Calculated properties

- Ba2CaTaO6 (space group C2/m): SevenNet-0 (machine-learned potential) formation enthalpy -2.85 eV/atom
- RbFeSi2O6 (space group C2/c): r²SCAN+U formation enthalpy -2.57 eV/atom
- Sr4MgTe5 (space group I4/mmm): OFR2 (remark: doubtful: it includes the strain energy of another functional's geometry) formation enthalpy -1.63 eV/atom
- Pd3Ni4 (space group Imm2), FM state: r2SCAN meta-GGA (remark: doubtful: it includes the strain energy of another functional's geometry) formation enthalpy 0.04 eV/atom
- Mg2Ta8V3Be36C30 (space group P4/mmm): DFT (PBEsol) formation enthalpy -0.31 eV/atom
- TiSnCl6 (space group C2/m): r²SCAN+rVV10 formation enthalpy -1.60 eV/atom
- CaLa2In (space group P4/mmm): mBEEF formation enthalpy -0.26 eV/atom
- Sr4O3 (space group R-3m): r2SCAN meta-GGA formation enthalpy -2.45 eV/atom
- Ti12InSn3 (space group Pmmm): r2SCAN meta-GGA formation enthalpy -0.30 eV/atom
- Re5Al (space group Cmmm): DFT (PBEsol) formation enthalpy 0.09 eV/atom
- Ca2NiMoO6 (space group P-1): r²SCAN+U formation enthalpy -2.38 eV/atom
- TaNi5Rh2 (space group Pbam): r2SCAN meta-GGA formation enthalpy -0.19 eV/atom
- Rb2Bi2S3F2 (space group C2/m): r²SCAN+rVV10 formation enthalpy -1.57 eV/atom
- NaCrP2O7 (space group P21/c): r²SCAN+U formation enthalpy -2.53 eV/atom
- Cs3NaTi2Cl9 (space group C2/m): r²SCAN+U+rVV10 formation enthalpy -2.15 eV/atom
- Fr3KSe2 (space group P-4m2): r²SCAN+rVV10 formation enthalpy -1.20 eV/atom